[SevenNet-l3i5 (machine-learned potential)] AgGe3Rh2Sc3 (Amm2, no. 38): unit cell volume = 313.1 Å³, number of formula units Z = 2
[GFN1-xTB (tight binding)] SiSn (R3m, no. 160): cell volume (hexagonal axes, 30 atoms) = 823.9 Å³
[DFT (r2SCAN)] Ag2In2Sr (Pnma, no. 62): unit cell volume = 504.0 Å³, number of atoms in the cell = 20
[PBEsol+D3] gahnite (Al2O4Zn): unit cell volume = 528.7 Å³, number of formula units Z = 8, volume per atom = 9.441 Å³
[r2SCAN+U] O7V3Zn (Pnma, no. 62): volume of the unit cell = 535.9 Å³, number of formula units Z = 4
[DFT-PBEsol] CdSTe3Zn3 (Amm2, no. 38): unit-cell volume = 432.4 Å³, number of formula units Z = 2
[PET-OMAD-S (machine-learned potential)] Mg2GeSiN4 (I-4): cell volume V = 179.1 Å³, number of formula units Z = 2, volume per atom = 11.20 Å³
[DFT (r2SCAN)] AsLiNa2Se4 (I-4, no. 82): volume of the conventional unit cell (Z = 2) = 411.3 Å³
[TM] AsB6NP4 (P3m1, no. 156): unit cell volume = 131.1 Å³, number of atoms in the cell = 12, volume per atom = 10.92 Å³
[r2SCAN+U] Ca3O6W (R-3, no. 148): cell volume V (hexagonal axes) = 832.8 Å³, number of formula units Z = 6
[r2SCAN+U] MoO3 (P6_3cm, no. 185): volume of the conventional unit cell = 366.2 Å³, number of atoms in the cell = 24
[DFT (r2SCAN)] Tm (Fm-3m) (remark: doubtful): unit-cell volume (4 atoms) = 138.4 Å³
[DFT (r2SCAN)] Mg2RhGeSi (C2/m): cell volume V (20 atoms) = 341.0 Å³
[EAM (force field)] Ni2Al (P-3m1): cell volume V (6 atoms) = 75.81 Å³
[r2SCAN+SOC] SnGe2Pb2 (Imm2): unit cell volume (Z = 4) = 650.0 Å³
[DFT (r2SCAN)] Hf5Fe4In (P4/mmm): unit cell volume = 168.2 Å³, number of atoms in the cell = 10
[MACE-MPA-0+D3(BJ) (machine-learned potential)] GaO3Rb3 (C2/m, no. 12): cell volume = 562.2 Å³, number of formula units Z = 4
[DFT (LDA)] Ru2BC3 (Fmm2): unit cell volume = 410.1 Å³, number of atoms in the cell = 48, volume per atom = 8.544 Å³
[DFT-PBEsol] RbSbO2 (C2/c): unit cell volume = 330.0 Å³, number of atoms in the cell = 16
[PET-OMAD-S (machine-learned potential)] SeTeZn2 (P3m1, no. 156): unit cell volume = 100.7 Å³, number of formula units Z = 1, volume per atom = 25.18 Å³
[r2SCAN+U] CoThCl6 (P21/c): unit cell volume (Z = 8) = 1757 Å³
[revPBE+D3] Co2O4Zn (Fd-3m, no. 227): volume of the unit cell = 533.7 Å³, number of atoms in the cell = 56
[DFT (r2SCAN)] Bi2CdSi (I-42d, no. 122): unit-cell volume = 538.2 Å³, number of formula units Z = 4
[DFT (r2SCAN)] V4MoRu (P4/mmm): volume of the unit cell (Z = 1) = 81.30 Å³